First-principles data

Compound & Symmetry & Method & Result \\
\hline
gold indium gallium oxide AuIn$_2$GaO$_5$ & #164 & r2SCAN meta-GGA & unit cell volume (Z = 2) 233.1 Å³ \\
lithium manganese fluoride LiMn$_2$F$_7$ & #15 & PBE+U & volume of the conventional unit cell 490.0 Å³; number of formula units Z 4 \\